crystal	symmetry	theory	remark	total magnetic moment [μB/formula unit]
LaSnTe3	P4/nmm, #129	PBEsol	-	0.00
NaBS2O8	P222	r2SCAN	-	0.00
Sr3WO4F4	I-42m, #121	r2SCAN	-	0.00
AlB2-type ScB2	P6/mmm	r2SCAN	-	0.00
Na2Ti4Cr2O13	C2/m	PBE+U	another spin order may be lower	4.0
UAu2Si2	P4/nmm, #129	HSE06	not the ground state	2.49
K6PBr3	R-3, #148	r2SCAN	-	0.00
TiTa2Sn2C2	P-3m1	r2SCAN	-	0.00
In3V2As3	R32, #155	LDA	another spin order may be lower	4.31
KLiTe	P4/nmm, #129	PBE	-	0.00
Sr2ZrSe4	Pbcn, #60	r2SCAN	-	0.00
BaTa2O6	Fm-3m, #225	HSE06	-	0.00